Calculated properties

r2SCAN meta-GGA run on monoclinic Na9CaZr24N36 (space group P2) finished: ρ_calc = 5.23 g cm⁻³, formation energy ΔEcp relative to the most competing phases = 35 meV atom⁻¹, E_coh per atom = 6.18 eV/atom, electronic DOS g(EF) = 0.22 per eV per atom
r2SCAN meta-GGA run on tetragonal ScB4 (space group P4/mbm), (110) slab, outermost layer Sc2B2, subsurface B finished: E_vac − EF = 3.34 eV